DFT results

Within PET-OMat-S (machine-learned potential), CuIn4AlS8 (P-42m) is found to have a V/N of 25 Å3/atom.

Within PET-OMat-S (machine-learned potential), Ag4TeSeS4 (Cm) is found to have a Hill shear modulus of 17.12 GPa, a Young's modulus E in the Hill approximation of 46.97 GPa, a max. Γ phonon freq. (computed cell) of 233.4 cm^-1, a VRH Poisson's ratio of 0.372, a polycrystalline longitudinal sound velocity of 3.657 km/s and a speed of sound (shear waves, polycrystal) of 1.652 km/s.